[r²SCAN] Ca4GeAs (P4/mmm): reflectivity at 450 nm = 31 %, reflectivity at 550 nm = 30 %, reflectivity at 633 nm = 27 %, reflectivity at 650 nm = 27 %
[r²SCAN] TaV2Mo2 (R-3m, no. 166): reflectivity at 450 nm = 56 %, reflectivity at 550 nm = 60 %, reflectivity at 633 nm = 61 %, reflectivity at 650 nm = 61 %
[r²SCAN] Hf4VFe5 (P4/mmm, no. 123): reflectivity at 450 nm = 48 %, reflectivity at 550 nm = 51 %, reflectivity at 633 nm = 52 %, reflectivity at 650 nm = 52 %
[r²SCAN] SrIn (I4/mmm, no. 139): reflectivity at 450 nm = 54 %, reflectivity at 550 nm = 59 %, reflectivity at 633 nm = 60 %, reflectivity at 650 nm = 59 %
[r²SCAN] Eu3Rh8B6 (Fmmm): reflectivity at 450 nm = 45 %, reflectivity at 550 nm = 47 %, reflectivity at 633 nm = 51 %, reflectivity at 650 nm = 51 %
[r²SCAN] Ni6B2As (Immm, no. 71): reflectivity at 450 nm = 48 %, reflectivity at 550 nm = 55 %, reflectivity at 633 nm = 57 %, reflectivity at 650 nm = 57 %
[r²SCAN+rVV10] ordered La3GeTe0.5Se1.5 (C2/m, no. 12): reflectivity at 450 nm = 29 %, reflectivity at 550 nm = 28 %, reflectivity at 633 nm = 31 %, reflectivity at 650 nm = 31 %
[r²SCAN] Ca8Mg2Rh (C2/m): reflectivity at 450 nm = 51 %, reflectivity at 550 nm = 63 %, reflectivity at 633 nm = 66 %, reflectivity at 650 nm = 66 %
[r²SCAN] W2RuIr5 (Amm2): reflectivity at 450 nm = 60 %, reflectivity at 550 nm = 59 %, reflectivity at 633 nm = 57 %, reflectivity at 650 nm = 57 %
[r²SCAN] Ag5SF4 (I4/m, no. 87): reflectivity at 450 nm = 13 %, reflectivity at 550 nm = 13 %, reflectivity at 633 nm = 11 %, reflectivity at 650 nm = 11 %
[r²SCAN] TiCrRuGa (F-43m, no. 216): reflectivity at 450 nm = 51 %, reflectivity at 550 nm = 48 %, reflectivity at 633 nm = 55 %, reflectivity at 650 nm = 54 %
[r²SCAN] Y5Cu2Au3Al15 (I4mm): reflectivity at 450 nm = 57 %, reflectivity at 550 nm = 58 %, reflectivity at 633 nm = 59 %, reflectivity at 650 nm = 59 %